Computed values

Calculations on SrCaCu$_{2}$Bi$_{4}$ (P4mm) with PBE yield a unit cell volume (8 atoms) of 219.8 Å³ and a volume per atom of 27.47 Å³.
Calculations on Cd(C$_{5}$H$_{3}$O$_{2}$N$_{2}$)(N$_{3}$) (P2$_{1}$/c) with r²SCAN yield a unit cell volume (Z = 4) of 783.4 Å³ and a volume per atom of 12.24 Å³.
Calculations on Na2TlGaSe4 (I-42m) with r2SCAN+rVV10 yield a unit cell volume (Z = 2) of 386.1 Å³.
With EAM (force field), we obtain for TaTiCo$_{6}$ (Pmm2) a unit cell volume of 99.41 Å³ and a number of atoms in the cell of 8.